Compound; Symmetry; Method; Result
Ho3Hg; P2_1/m; r2SCAN; unit-cell volume (Z = 2) 224.5 Å³
Hf4ZrBN4; I4/m; PBEsol; "unit-cell volume (20 atoms) 237.1 Å³; volume per atom 11.86 Å³"
Mg4Sb5As3; P1; r2SCAN; "unit-cell volume 387.4 Å³; number of formula units Z 1"
LiBaCoGe; P2_1/m; PBE; "unit-cell volume 187.4 Å³; number of atoms in the cell 8"
chromium vanadate (CrVO4); P2/c; r2SCAN+U; "unit-cell volume 115.3 Å³; number of atoms in the cell 12"
TiWO5; P4/n; r2SCAN+U+rVV10; unit-cell volume (14 atoms) 180.9 Å³
Sr2CdAsSb; Cmc21; PET-OMat-S (machine-learned potential); "unit-cell volume 641.8 Å³; number of formula units Z 4"
AlGa3SbAs3; R3m; MACE-MPA-0+D3(BJ) (machine-learned potential); "unit-cell volume (hexagonal axes) 579.9 Å³; number of formula units Z 3; volume per atom 24.16 Å³"
Cs2CaMgF6; Fm-3m; r2SCAN; "unit-cell volume (Z = 4) 653.0 Å³; volume per atom 16.33 Å³"
ordered AgAl0.5Ga0.5Te2; I-4; PBEsol; "unit-cell volume (16 atoms) 477.9 Å³; volume per atom 29.87 Å³"
SnPb3; P-4m2; PBEsol; "unit-cell volume (4 atoms) 158.6 Å³; volume per atom 39.64 Å³"
Al2CO; P-4m2; r2SCAN; unit-cell volume (4 atoms) 44.36 Å³